At the DFT (r²SCAN) level, FeOsO4 in P21212, orthorhombic (start: r²SCAN) shows an E_g (r2SCAN starting point of G0W0) of 0.34 eV.
According to derived from DFT (r²SCAN), Na21CaZr12O35(NO2) in Pm, monoclinic (start: r²SCAN) has an E_g (r2SCAN starting point of G0W0) of 2.88 eV.